Simulation summary

1. Zn5HgO6 (space group C2/m, #12): PBEsol+D3(BJ) unit cell volume 248.3 Å³, number of atoms in the cell 24, volume per atom 10.35 Å³
2. In6AlGaAs2Sb6 (space group Cm, #8): N12 unit cell volume 1010 Å³, number of formula units Z 2, volume per atom 31.56 Å³